DFT results

1. ordered In0.75Al0.25As (P-43m), hole carriers: HSE06 + SOC S (300 K, doping 1e+18 cm⁻³) 479 μV K⁻¹, S (300 K, doping 1e+19 cm⁻³) 285 μV K⁻¹, S (300 K, doping 1e+20 cm⁻³) 120 μV K⁻¹, S (300 K, doping 1e+21 cm⁻³) 42 μV K⁻¹
2. SrMo2O4(AsO4)2 (P21/c), electrons in the conduction band: r2SCAN + SOC S (300 K, doping 1e+18 cm⁻³) -687 μV K⁻¹, S (300 K, doping 1e+19 cm⁻³) -489 μV K⁻¹, S (300 K, doping 1e+20 cm⁻³) -292 μV K⁻¹, S (300 K, doping 1e+21 cm⁻³) -113 μV K⁻¹
3. La2MgPtO6 (P21/c), electrons: HSE06 + SOC S (300 K, doping 1e+18 cm⁻³) -649 μV K⁻¹, S (300 K, doping 1e+19 cm⁻³) -451 μV K⁻¹, S (300 K, doping 1e+20 cm⁻³) -258 μV K⁻¹, S (300 K, doping 1e+21 cm⁻³) -97 μV K⁻¹
4. RhSbO4 (I41md), electrons in the conduction band: r2SCAN + SOC (remark: The undoped crystal's own electrons and holes change the coefficient by 10 μV/K or more up to 10¹⁹ per cm³ at 900 K, and the second set's often at heavier doping and lower temperature too. Those values hang on the gap, and on giving electrons and holes the same relaxation time. r2SCAN usually makes a gap too narrow. HSE06 gives these bands a gap of 1.98 eV) S (300 K, doping 1e+18 cm⁻³) -399 μV K⁻¹, S (300 K, doping 1e+19 cm⁻³) -209 μV K⁻¹, S (300 K, doping 1e+20 cm⁻³) -66 μV K⁻¹, S (300 K, doping 1e+21 cm⁻³) -45 μV K⁻¹
5. Sr2Bi (I4/mmm), hole carriers: HSE06 + SOC S (300 K, doping 1e+20 cm⁻³) 33 μV K⁻¹, S (300 K, doping 1e+21 cm⁻³) 30 μV K⁻¹
6. CaIrO3-type sodium magnesium fluoride, hole carriers: r2SCAN + SOC (remark: The holes are so heavy that they may hop rather than move in bands, which the calculation assumes) S (300 K, doping 1e+18 cm⁻³) 799 μV K⁻¹, S (300 K, doping 1e+19 cm⁻³) 601 μV K⁻¹, S (300 K, doping 1e+20 cm⁻³) 407 μV K⁻¹, S (300 K, doping 1e+21 cm⁻³) 238 μV K⁻¹
7. YPS (Pnma), hole carriers: r2SCAN + SOC (remark: The undoped crystal's own electrons and holes change the coefficient by 10 μV/K or more up to 10¹⁹ per cm³ at 600 K and up to 10²⁰ at 900 K, and the second set's often at heavier doping and lower temperature too. Those values, of which some even have their sign reversed, hang on the gap, and on giving electrons and holes the same relaxation time. r2SCAN usually makes a gap too narrow. HSE06 gives these bands a gap of 0.89 eV) S (300 K, doping 1e+18 cm⁻³) 597 μV K⁻¹, S (300 K, doping 1e+19 cm⁻³) 400 μV K⁻¹, S (300 K, doping 1e+20 cm⁻³) 211 μV K⁻¹, S (300 K, doping 1e+21 cm⁻³) 79 μV K⁻¹
8. Sr2AuSb (Fm-3m), hole carriers: HSE06 + SOC S (300 K, doping 1e+18 cm⁻³) 452 μV K⁻¹, S (300 K, doping 1e+19 cm⁻³) 258 μV K⁻¹, S (300 K, doping 1e+20 cm⁻³) 99 μV K⁻¹, S (300 K, doping 1e+21 cm⁻³) 45 μV K⁻¹
9. cesium beryllium phosphate (Pnma), electrons in the conduction band: r2SCAN + SOC S (300 K, doping 1e+18 cm⁻³) -403 μV K⁻¹, S (300 K, doping 1e+19 cm⁻³) -212 μV K⁻¹, S (300 K, doping 1e+20 cm⁻³) -69 μV K⁻¹
10. niobium oxytribromide (P-421m), hole carriers: r2SCAN + SOC S (300 K, doping 1e+18 cm⁻³) 674 μV K⁻¹, S (300 K, doping 1e+19 cm⁻³) 475 μV K⁻¹, S (300 K, doping 1e+20 cm⁻³) 277 μV K⁻¹, S (300 K, doping 1e+21 cm⁻³) 79 μV K⁻¹
11. keutschite (AgCu2AsS4), hole carriers: r2SCAN + SOC (remark: The undoped crystal's own electrons and holes change the coefficient by 10 μV/K or more up to 10¹⁹ per cm³ at 600 K and up to 10²⁰ at 900 K, and the second set's often at heavier doping and lower temperature too. Those values hang on the gap, and on giving electrons and holes the same relaxation time. r2SCAN usually makes a gap too narrow. HSE06 gives these bands a gap of 1.21 eV) S (300 K, doping 1e+18 cm⁻³) 498 μV K⁻¹, S (300 K, doping 1e+19 cm⁻³) 314 μV K⁻¹, S (300 K, doping 1e+20 cm⁻³) 172 μV K⁻¹, S (300 K, doping 1e+21 cm⁻³) 75 μV K⁻¹
12. Sr2Sb2O2Se3 (C2/m), electrons in the conduction band: r2SCAN + SOC (remark: The undoped crystal's own electrons and holes change the coefficient by 10 μV/K or more up to 10¹⁸ per cm³ at 900 K, and the second set's often at heavier doping and lower temperature too. Those values hang on the gap, and on giving electrons and holes the same relaxation time. r2SCAN usually makes a gap too narrow. HSE06 gives these bands a gap of 1.12 eV) S (300 K, doping 1e+18 cm⁻³) -475 μV K⁻¹, S (300 K, doping 1e+19 cm⁻³) -284 μV K⁻¹, S (300 K, doping 1e+20 cm⁻³) -130 μV K⁻¹, S (300 K, doping 1e+21 cm⁻³) -39 μV K⁻¹
13. Sr3Ta2O8 (R-3m), electrons in the conduction band: HSE06 + SOC S (300 K, doping 1e+18 cm⁻³) -385 μV K⁻¹, S (300 K, doping 1e+19 cm⁻³) -196 μV K⁻¹, S (300 K, doping 1e+20 cm⁻³) -60 μV K⁻¹
14. Mg6HfS8 (Fm-3m), hole carriers: HSE06 + SOC S (300 K, doping 1e+18 cm⁻³) 606 μV K⁻¹, S (300 K, doping 1e+19 cm⁻³) 408 μV K⁻¹, S (300 K, doping 1e+20 cm⁻³) 218 μV K⁻¹, S (300 K, doping 1e+21 cm⁻³) 82 μV K⁻¹
15. Sr2MgAsP (Cmc21), electrons: HSE06 + SOC S (300 K, doping 1e+18 cm⁻³) -402 μV K⁻¹, S (300 K, doping 1e+19 cm⁻³) -212 μV K⁻¹, S (300 K, doping 1e+20 cm⁻³) -77 μV K⁻¹, S (300 K, doping 1e+21 cm⁻³) -32 μV K⁻¹
16. simmonsite Na2LiAlF6, electrons in the conduction band: HSE06 + SOC S (300 K, doping 1e+18 cm⁻³) -424 μV K⁻¹, S (300 K, doping 1e+19 cm⁻³) -232 μV K⁻¹, S (300 K, doping 1e+20 cm⁻³) -79 μV K⁻¹